Calculated properties

## K2MgF4 [I4/mmm]
r²SCAN results
unit-cell volume: 203.2 Å³
number of atoms in the cell: 14

## Cs₂NaNF₆ [Fm-3m]
HSE06 results
unit-cell volume (Z = 4): 640.3 Å³

## SbGaF₆ [R-3]
r²SCAN results
unit-cell volume (hexagonal axes, 24 atoms): 337.6 Å³
volume per atom: 14.07 Å³

## LaCu6As2 [P4/mmm]
PBEsol results
unit-cell volume (9 atoms): 136.8 Å³

## In₂NP [P3m1]
LDA results
unit-cell volume (Z = 1): 79.71 Å³

## KAlH₂F₂ [P4/mmm]
r²SCAN+rVV10 results
unit-cell volume (Z = 1): 76.92 Å³

## thallium tantalum selenide [I-43m]
PBE results
unit-cell volume: 525.1 Å³
number of formula units Z: 2

## CrMn₂Ru [Fm-3m]
OFR2 results
remark: doubtful
unit-cell volume (16 atoms): 206.7 Å³

## Zn₃Mg₃Se₅Te [P3m1]
r²SCAN+SOC results
unit-cell volume: 306.2 Å³
number of atoms in the cell: 12

## FeAu₃ [I4/mmm]
HSE06 results
unit-cell volume: 134.2 Å³
number of formula units Z: 2
volume per atom: 16.78 Å³

## Ni₃Mn₃Te₂O₁₆ [Cm]
r²SCAN+U results
unit-cell volume: 522.2 Å³
number of atoms in the cell: 48

## C₂H₈NO₂P [P2₁/c]
rVV10 results
unit-cell volume: 470.3 Å³
number of formula units Z: 4
volume per atom: 8.399 Å³

## GeSnO4 [P21/c]
rigid-ion Morse (force field) results
unit-cell volume: 127.4 Å³
number of formula units Z: 2
volume per atom: 10.62 Å³

## FrSnTe₃ [P-1]
r²SCAN+D3(BJ)-ATM results
unit-cell volume (10 atoms): 438.6 Å³
volume per atom: 43.86 Å³

## Cr₄₇C₄₈S [P-62m]
PBEsol results
unit-cell volume: 775.7 Å³
number of atoms in the cell: 96

## K₄Ag₂InAlAs₄ [C2/m]
r²SCAN results
unit-cell volume: 1260 Å³
number of formula units Z: 4